Computed values

When a (100) slab of Na4(AsO4)(OH) [Pnma] (atoms: as cut) is calculated with r2SCAN+rVV10, the semilocal ionisation potential IP = E_vac − EV is 7.62 eV and the surface semi-local DFT electron affinity (EA) is 3.31 eV.

We ran r²SCAN on TlAgZn7Be7S16(010) [Cm] (against: water) and found that its semilocal ionisation potential IP = E_vac − EV is 5.58 eV and its surface semi-local DFT electron affinity (EA) is 4.66 eV.

We ran r²SCAN on Ba3Er2O5Cl2(001) [I4/mmm] (atoms: as cut) (remark: 4f levels left out) and found that its semilocal ionisation potential IP = E_vac − EV is 5.73 eV and its surface semi-local DFT electron affinity (EA) is 1.50 eV.

When Li2In2SiSe6(010) [Cc] (atoms: as cut, against: water) is calculated with r2SCAN+rVV10, the semilocal ionisation potential IP = E_vac − EV is 5.88 eV and the surface semi-local DFT electron affinity (EA) is 3.95 eV.